Compound  Space group  Theory  Volume of the conventional unit cell [Å³]  Number of formula units Z
NaCd2ScHf2S8  P2221  r²SCAN+rVV10  632.8  2